Computed values

crystal & space group & theory & remark & result \\
\hline
NiAs-type NiTe & P6$_3$/mmc, hexagonal & PW91 & - & cell volume V (Z = 2) 74.05 Å³; volume per atom 18.51 Å³ \\
Co$_4$In$_2$Si$_4$Sm & I$\bar{4}$2m, tetragonal & PBE & - & cell volume V 344.3 Å³; number of formula units Z 2 \\
AuCuRb$_2$Te$_2$ & C2/m, monoclinic & r2SCAN & - & cell volume V 471.3 Å³; number of formula units Z 2 \\
GaLiSe$_4$Si & Pc, monoclinic & HSEsol & - & cell volume V 334.6 Å³; number of atoms in the cell 14; volume per atom 23.90 Å³ \\
As$_2$B$_3$GaSb$_2$ & Cm, monoclinic & PET-OMAD-S (machine-learned potential) & - & cell volume V 283.0 Å³; number of formula units Z 2; volume per atom 17.69 Å³ \\
CaCdCu$_4$O$_6$ & Pmm2, orthorhombic & PBEsol & - & cell volume V 142.9 Å³; number of formula units Z 1 \\
AgHg2GaSe4 & I-42m & r2SCAN & - & cell volume V 434.6 Å³; number of formula units Z 2; volume per atom 27.16 Å³ \\
chalcopyrite CuInTe$_2$ & - & r²SCAN+rVV10 & - & cell volume V 477.8 Å³; number of formula units Z 4; volume per atom 29.86 Å³ \\
Pt & Fm$\bar{3}$m, cubic & PBE & - & cell volume V (4 atoms) 62.48 Å³ \\
Zr2SSe3 & Pmn21 & r²SCAN+D3(BJ) & - & cell volume V (12 atoms) 302.8 Å³ \\
Ga$_2$InP$_3$ & P3m1, trigonal & SevenNet-0 (machine-learned potential) & - & cell volume V (Z = 1) 135.7 Å³ \\
CaAuAgGe2 & I-4m2 & HISS+SOC & - & cell volume V 202.3 Å³; number of formula units Z 2; volume per atom 20.23 Å³ \\
Ba$_2$S$_3$ & I4$_1$md, tetragonal & r2SCAN & - & cell volume V 582.3 Å³; number of formula units Z 4 \\
BSe & Fmm2, orthorhombic & HSE06+D3 & - & cell volume V 265.2 Å³; number of atoms in the cell 16; volume per atom 16.57 Å³ \\
Ac$_2$O$_5$Ti & Pnma, orthorhombic & r2SCAN & - & cell volume V 533.8 Å³; number of formula units Z 4 \\
AuGa$_5$Rh$_6$ & Cmmm, orthorhombic & r2SCAN & - & cell volume V (Z = 2) 334.3 Å³; volume per atom 13.93 Å³ \\
S$_3$Se$_4$TeW$_4$ & Pm, monoclinic & r²SCAN+rVV10 & - & cell volume V (12 atoms) 246.5 Å³ \\
As$_3$Be$_4$Rb & C2/m, monoclinic & r2SCAN & - & cell volume V 288.4 Å³; number of formula units Z 2; volume per atom 18.02 Å³ \\
Y3Pd2Au & Cmmm & r2SCAN & - & cell volume V (12 atoms) 263.8 Å³ \\
Ga$_2$Ni$_3$Y & P6/mmm, hexagonal & PBE & - & cell volume V (Z = 3) 270.7 Å³ \\
ZrNbCo4 & F-43m & PBEsol & - & cell volume V 304.1 Å³; number of formula units Z 4; volume per atom 12.67 Å³ \\
B$_5$BaO$_4$ & Pmn2$_1$, orthorhombic & r2SCAN & - & cell volume V (40 atoms) 392.0 Å³ \\
LaHBrI & P-3m1 & r²SCAN+D3(BJ) & - & cell volume V 221.3 Å³; number of atoms in the cell 8 \\
AlIn$_4$P$_5$ & I$\bar{4}$m2, tetragonal & revTPSS & - & cell volume V (20 atoms) 494.6 Å³ \\
wolframite NiO$_4$W & - & PBEsol & not the ground state & cell volume V (12 atoms) 124.7 Å³ \\
Au$_2$BaO$_4$ & I4$_1$/a, tetragonal & PW91 & - & cell volume V 440.6 Å³; number of formula units Z 4 \\
Ag$_3$Al$_8$Sr$_3$ & Immm, orthorhombic & r2SCAN & - & cell volume V 608.4 Å³; number of atoms in the cell 28; volume per atom 21.73 Å³ \\
monoclinic AgCuZrTe$_3$ & C2/m & r²SCAN+rVV10 & - & cell volume V (24 atoms) 637.2 Å³ \\
AlLiS$_2$ & P3m1, trigonal & PBEsol & - & cell volume V 78.81 Å³; number of formula units Z 1 \\
MgLaNi2Ga2 & C2/m & vdW-DF3-opt2 & - & cell volume V 212.9 Å³; number of atoms in the cell 12 \\
TiFeAs & P-62m & PBEsol & - & cell volume V 117.6 Å³; number of formula units Z 3 \\
K$_2$NbO$_6$Ta & Fm$\bar{3}$m, cubic & LAK & - & cell volume V (40 atoms) 518.8 Å³ \\